* KUSe3S (P21/m): r2SCAN+rVV10 U-projected spin moment magnitude from a calculation with spin-orbit coupling 1.17 μB
* CaF2 (Fm-3m), La on Ca's site next to interstitial F: hybrid DFT (HSE06) (remark: the host may rearrange around La_Ca–F_i(-2); shallow levels aren't counted) most negative stable charge state -2 e
* orthorhombic Y₃Ir₂Ga₇ (Cmmm, No. 65): DFT (r2SCAN) L* (CIELAB colour) 81, a* -2, CIELAB b* (+ yellow, − blue) 9, C* 9
* orthorhombic TaNb₃Mo₄ (Pmmm, No. 47): DFT (r2SCAN) L* (CIELAB colour) 78, a* 3, CIELAB b* (+ yellow, − blue) -2, C* 4
* monoclinic Cu₂ZrO₃ (P2₁/m, No. 11): r2SCAN+D3(BJ) average O-site bond length (first coordination sphere) 2.047 Å
* Cu2HgSnSe4 (Amm2): MACE-MPA-0 (machine-learned potential) energy relative to the ordered I4̄2m structure 37.10 meV per atom
* tetragonal Rb₄KF₅(001) (I4/m, No. 87), 11.1 Å film: rev-vdW-DF2 calculated energy gap 4.72 eV
* monoclinic Si₂S₃O (C2, No. 5), +3% biaxial strain in the (010) plane: PET-OMAD-S (machine-learned potential) lowest zone-center optical phonon frequency (negative if imaginary) 104.6 cm⁻¹